Computed values

Al5B2P5As2 (Imm2) / DFT-HSE06 / calculated energy gap 1.30 eV
CsBeP (P-6m2) / DFT-PBEsol / calculated energy gap 0.66 eV
Ta8CuAuGa2 (P422), 1 + 1 superlattice / DFT-PBEsol / calculated energy gap 0.00 eV
K3MnO3Se (R3c) / DFT-HSE06 / calculated energy gap 2.97 eV
Tl3Cu2F7 (I4/mmm) / DFT-HSE06 / calculated energy gap 2.80 eV
nickel(II) telluride (R3m), at the lattice parameters of PdTe / r2SCAN+SOC / calculated energy gap 0.00 eV
Rb2TaNbS6 (Imm2) / DFT-PBEsol (remark: doubtful: the cells may differ in a second way, such as a distortion that only some of them made, so their differences needn't come from the stated change) / calculated energy gap 1.32 eV
Hf5Co (Cmmm) / HSE12 / calculated energy gap 0.00 eV
K3Er3NpS8 (R-3m) / DFT-HSE06 (remark: 4f levels left out) / calculated energy gap 2.98 eV
InGa3AsSb3 (P3m1) / HISS / calculated energy gap 0.00 eV
TlAuSe (Pmma) / DFT-HSE06 / calculated energy gap 0.22 eV
Ba3SrTa2O9 (P-3m1), biaxially strained by +2.4% in the (10-10) plane / rev-vdW-DF2 / calculated energy gap 3.48 eV
K3NaN4Br2 (Cm) / HSEsol / calculated energy gap 0.00 eV
Rb2EuCl4 (I4/mmm) / DFT-HSE06 / calculated energy gap 2.69 eV
InGa4Al2Sb7 (R3m), biaxially strained by -3% in the (0001) plane / DFT-PBEsol / calculated energy gap 0.00 eV
gold(I) sulfide (Pn-3m) / HSEsol / calculated energy gap 2.69 eV
ordered Hf0.5Ti0.5C (R-3m) / DFT-HSE06 / calculated energy gap 0.00 eV
Zr2TaTe6 (C2/m), +1.5% [100]/[010] shear strain / OFR2 / calculated energy gap 0.00 eV
LiMnVF6 (P321) / r2SCAN+U / calculated energy gap 1.87 eV
ScSb3Se4Te2 (Pm) / rVV10 / calculated energy gap 0.57 eV
Mn3O4 (Pbcm) / DFT-HSE06 / calculated energy gap 2.53 eV
HfZrN (P3m1) / DFT-PBEsol / calculated energy gap 0.00 eV
Mn2RuSn (F-43m), uudd state / WC / calculated energy gap 0.00 eV
ZnRh5S8 (F-43m) / DFT-HSE06 / calculated energy gap 0.85 eV
C16H14Cu2I2S2 (P-1) / DFT-HSE06 / calculated energy gap 3.69 eV
Ga8P4As3Sb (P3m1) / DFT-r2SCAN (remark: doubtful: the gap is so narrow that the bands may be crossed or inverted) / calculated energy gap 0.04 eV
HfZrCdAg (P4mm) / optB86b-vdW / calculated energy gap 0.00 eV
Ga5Al3Se7S (P3m1) / rev-vdW-DF2 / calculated energy gap 0.74 eV
Rb4Ge(P2S6)2 (C2/c) / revTPSS / calculated energy gap 2.41 eV [expt.: Rb4Ge(P2S6)2 (monoclinic): band gap 3.0 eV]
Ca2RhIn8 (P4/mmm) / DFT-r2SCAN / calculated energy gap 0.00 eV
C12H12Cu3N8 (P-1) / r2SCAN+rVV10 / calculated energy gap 1.19 eV
Rb3Tl3CrBr8 (C2/m) / r2SCAN+U+rVV10 / calculated energy gap 1.40 eV